Simulation summary

Within UppASD on a fit to orders in HSE06, SrMn2As2 (Pnma) is found to have an antiferromagnetic ordering temperature T_N taken for the spin dynamics of 337 K, a frequency at the top of the magnon spectrum at 300 K of 16.5 THz and a linewidth of the highest-frequency magnons at 300 K of 3.4 THz.